Crystal, Symmetry, Functional, Result
Rh-Pt-Cu compound RhPt2Cu, #123, DFT (r2SCAN), hull distance 22 meV/atom; E_coh 5.27 eV/atom; electronic density of states at the Fermi level N(E_F) 0.68 per eV per atom; bare Sommerfeld coefficient 6.40 mJ/(mol K²); mass per unit volume 16.4 g cm⁻³; formation energy E_f calculated with spin–orbit coupling (SOC) -0.091 eV/atom
cobalt rhodium germanide (CoRh4Ge2), #166, DFT (r2SCAN), hull distance 39 meV/atom; E_coh 5.26 eV/atom; electronic density of states at the Fermi level N(E_F) 0.35 per eV per atom; bare Sommerfeld coefficient 5.67 mJ/(mol K²); mass per unit volume 10.28 g cm⁻³
silver copper fluoride (Ag3Cu4F12), #139, DFT (r2SCAN), hull distance 20 meV/atom; E_coh 3.44 eV/atom; electronic density of states at the Fermi level N(E_F) 0.16 per eV per atom; bare Sommerfeld coefficient 7.2 mJ/(mol K²); mass per unit volume 5.72 g cm⁻³
Hf-Ni-Pd compound HfNiPd, #38, DFT (r2SCAN), hull distance 101 meV/atom; E_coh 5.61 eV/atom; electronic density of states at the Fermi level N(E_F) 0.37 per eV per atom; bare Sommerfeld coefficient 2.61 mJ/(mol K²); mass per unit volume 12.4 g cm⁻³; formation energy E_f calculated with spin–orbit coupling (SOC) -0.573 eV/atom
Mg3GeN, Pm-3m, DFT (r2SCAN), hull distance 100 meV/atom; E_coh 3.28 eV/atom; electronic density of states at the Fermi level N(E_F) 0.59 per eV per atom; bare Sommerfeld coefficient 6.90 mJ/(mol K²); mass per unit volume 3.48 g cm⁻³
hafnium aluminum silicide (Hf2AlSi), #11, DFT (r2SCAN), hull distance 52 meV/atom; E_coh 5.91 eV/atom; electronic density of states at the Fermi level N(E_F) 0.46 per eV per atom; bare Sommerfeld coefficient 4.36 mJ/(mol K²); mass per unit volume 9.51 g cm⁻³; formation energy E_f calculated with spin–orbit coupling (SOC) -0.668 eV/atom
strontium rhodium indium germanide (Sr2Rh4InGe3), #115, DFT (r2SCAN), hull distance 69 meV/atom; E_coh 4.66 eV/atom; electronic density of states at the Fermi level N(E_F) 0.46 per eV per atom; bare Sommerfeld coefficient 10.8 mJ/(mol K²); mass per unit volume 7.86 g cm⁻³
gallium vanadium sulfide (GaVS2), #187, DFT (r2SCAN), hull distance 264 meV/atom; E_coh 4.14 eV/atom; electronic density of states at the Fermi level N(E_F) 0.42 per eV per atom; bare Sommerfeld coefficient 3.92 mJ/(mol K²); mass per unit volume 4.43 g cm⁻³
Y-Ir-Ag compound Y3Ir2Ag, #123, DFT (r2SCAN), hull distance 12 meV/atom; E_coh 5.63 eV/atom; electronic density of states at the Fermi level N(E_F) 0.52 per eV per atom; bare Sommerfeld coefficient 7.32 mJ/(mol K²); mass per unit volume 9.89 g cm⁻³; formation energy E_f calculated with spin–orbit coupling (SOC) -0.700 eV/atom
Hf-Nb compound HfNb8, #12, DFT (r2SCAN), hull distance 20 meV/atom; E_coh 6.40 eV/atom; electronic density of states at the Fermi level N(E_F) 1.36 per eV per atom; bare Sommerfeld coefficient 28.89 mJ/(mol K²); mass per unit volume 9.22 g cm⁻³; formation energy E_f calculated with spin–orbit coupling (SOC) 0.018 eV/atom
Sc-Ag-Ga compound ScAg2Ga, #194, DFT (r2SCAN), hull distance 110 meV/atom; E_coh 3.40 eV/atom; electronic density of states at the Fermi level N(E_F) 0.58 per eV per atom; bare Sommerfeld coefficient 5.44 mJ/(mol K²); mass per unit volume 7.40 g cm⁻³
Ba4SbTeI2, #10, r2SCAN+rVV10, hull distance 0.0 meV/atom; E_coh 3.92 eV/atom; electronic density of states at the Fermi level N(E_F) 0.31 per eV per atom; bare Sommerfeld coefficient 5.92 mJ/(mol K²); mass per unit volume 5.02 g cm⁻³; formation energy E_f calculated with spin–orbit coupling (SOC) -1.778 eV/atom